Formula  Symmetry  Case  Method  Remark  Result
Sc-Fe-Al compound Sc2Fe3Al  R-3m  -  DFT (r2SCAN)  -  calculated band gap 0.00 eV
Sr-Ir-Cu compound SrIrCu  Imma  -  DFT (r2SCAN)  -  states at Fermi level with spin-orbit coupling 0.55 per eV per atom
Na3SmTm2O6  C2/m  -  hybrid DFT (HSE06)  4f levels left out  calculated band gap 5.79 eV
Hf3ZrO8  P1  Al on Zr's site  DD-RSH-CAM  -  transition level above valence band (+1/-1) 1.99 eV; transition level below conduction band (+1/-1) 4.79 eV
nickel indium phosphide Ni5InP  P4/mmm  -  PBEsol+DMFT  -  largest lasting moment of a d shell in the paramagnet 0.050 μB; largest instantaneous moment of a d shell 0.985 μB
Ge2Si5Se3 glass  -  -  r2SCAN+rVV10  a learned potential made the glass  harmonic heat capacity (500 K) 0.453 J/(g K); harmonic heat capacity (600 K) 0.460 J/(g K)
Pnma SrSnO3(010) on Pm-3m KZnF3(100)  -  -  r2SCAN+rVV10 with HSE06 band edges  -  valence offset (film less substrate) 1.70 eV; conduction offset (film less substrate) -1.11 eV
Ti-Zn compound Ti3Zn  I4/mmm  -  DFT (r2SCAN)  -  plasma frequency 2.68 eV; rms Fermi velocity 2.29 ×10⁵ m/s; resistivity times mean free path 17.2 ×10⁻¹⁶ Ω m²; lowest plasma frequency 2.25 eV; highest plasma frequency 2.87 eV; resistivity times mean free path along best axis 15.2 ×10⁻¹⁶ Ω m²
zirconium titanium platinum silicide ZrTiPt2Si2  P-4m2  -1.6% biaxial strain in the (100) plane  B1WC  -  calculated smallest direct gap 1.971 eV
Ag-Al compound Ag4Al7  P1  -  DFT (r2SCAN)  -  volume 16.4 Å³/atom
Ba-Ag-In compound Ba4Ag2In  R-3m  -  DFT (r2SCAN)  -  shear modulus 10.9 GPa; Young's modulus 27.4 GPa; Poisson ratio 0.26; density 5.15 g/cm³; hydrostatic bulk modulus 18.7 GPa; universal anisotropy index 0.22
strontium cobalt ruthenium oxide Sr2CoRuO6  C2/m  -  hybrid DFT (HSE06)  -  electronic permittivity 6.79; refractive index 2.61; birefringence 0.371; reflectance below the gap 0.198; electronic polarisability 18.8 Å³ per formula unit
Hf5O2N5  C2/m  (20-3) surface  DFT (r2SCAN)  -  work function 4.09 eV
calcium gallium silicide CaGaSi  P-6m2  -  DFT (r2SCAN)  -  interband ε2 (3 eV) 14; interband ε2 (5 eV) 7.4
BeCN2  I-42d  (110)-oriented surface, N-terminated, with BeC beneath  DFT (r2SCAN)  -  outer atoms move out from slab middle (N) -0.15 Å
a-Al0.8B0.2O1.5/GaN stack  -  -  r2SCAN with hybrid band edges  a learned potential made the glass; this method failed a lab check: barrier for electrons  electron barrier 3.15 eV